First-principles data

With r²SCAN, we obtain for BaMn2SbAs (I4mm) (remark: not the ground state; doubtful: it relaxed to a cell whose proportions differ from the given one's by over 8%) a volume of the unit cell (10 atoms) of 263.6 Å³.
Calculations on Ta2TiSiC4 (P3m1, trigonal) with HSE06 yield a volume of the unit cell of 102.3 Å³ and a number of formula units Z of 1.
With r²SCAN, we obtain for Li2GeO3 (Cmc21, orthorhombic) a volume of the unit cell (Z = 4) of 253.4 Å³ and a volume per atom of 10.56 Å³.
With r²SCAN, we obtain for YZr2Ta3C6 (C2/m, monoclinic) a volume of the unit cell (Z = 2) of 296.4 Å³.
Calculations on Ca2ScFe3O8 (Cm, monoclinic) with PBEsol (remark: doubtful) yield a volume of the unit cell (Z = 2) of 294.1 Å³.
Calculations on KNa2VO4 (I-42m, tetragonal) with SCAN+rVV10 yield a volume of the unit cell of 233.0 Å³ and a number of atoms in the cell of 16.
Calculations on NbMo3S7Se (P3m1) with r2SCAN+D3(BJ) yield a volume of the unit cell (12 atoms) of 222.7 Å³ and a volume per atom of 18.56 Å³.
With r2SCAN+SOC, we obtain for Y2PtAg (Fm-3m, cubic) a volume of the unit cell (16 atoms) of 355.0 Å³ and a volume per atom of 22.19 Å³.
Calculations on rock-salt BaS (Fm-3m, cubic) with PBE yield a volume of the unit cell of 272.6 Å³, a number of atoms in the cell of 8 and a volume per atom of 34.08 Å³.
Calculations on Ge7Se (C2/m, monoclinic) with HSE06 yield a volume of the unit cell (Z = 4) of 756.2 Å³ and a volume per atom of 23.63 Å³.
Calculations on Mg3RuO5 (Pmn21, orthorhombic) with r²SCAN yield a volume of the unit cell of 702.7 Å³, a number of atoms in the cell of 72 and a volume per atom of 9.760 Å³.
With MACE-MPA-0 (machine-learned potential), we obtain for Cu6S3Se2Te (R3m, rhombohedral) a volume of the unit cell (hexagonal axes) of 723.9 Å³ and a number of atoms in the cell of 36.
With PET-OMat-S (machine-learned potential), we obtain for L12 HfPt3 a volume of the unit cell (Z = 1) of 65.42 Å³ and a volume per atom of 16.35 Å³.
Calculations on Y2Be2SiO7 (P-421m, tetragonal) with r²SCAN yield a volume of the unit cell (Z = 2) of 252.2 Å³.
Calculations on RbAg3Cl4 (Pm-3m, cubic) with LDA yield a volume of the unit cell (Z = 1) of 177.1 Å³ and a volume per atom of 22.14 Å³.
Calculations on Ti2WPd3Ge3 (Amm2, orthorhombic) with HSE03 yield a volume of the unit cell (Z = 2) of 275.5 Å³.
With r2SCAN+D4, we obtain for Bi2Ga4O9 (Pbam, orthorhombic) a volume of the unit cell of 386.1 Å³, a number of formula units Z of 2 and a volume per atom of 12.87 Å³.
Calculations on ReB3 (P-6m2) with PBEsol yield a volume of the unit cell of 33.28 Å³ and a number of formula units Z of 1.
Calculations on Au (Fm-3m) with PBE yield a volume of the unit cell of 71.77 Å³ and a number of atoms in the cell of 4.
With r²SCAN, we obtain for Pd6AuSn (P4/mmm) a volume of the unit cell of 126.2 Å³ and a number of atoms in the cell of 8.
Calculations on CsV2F6 (Fd-3m, cubic) with PBE yield a volume of the unit cell (Z = 8) of 1190 Å³.
Calculations on Co2ZrWO8 (Amm2, orthorhombic) with PBE (remark: not the ground state) yield a volume of the unit cell (24 atoms) of 337.9 Å³.
With HSE06, we obtain for Co2Al2Ge (P-3m1, trigonal) a volume of the unit cell of 65.17 Å³ and a number of formula units Z of 1.
With r2SCAN+rVV10, we obtain for HgCdBe3Se5 (Cc, monoclinic) a volume of the unit cell (Z = 4) of 839.2 Å³.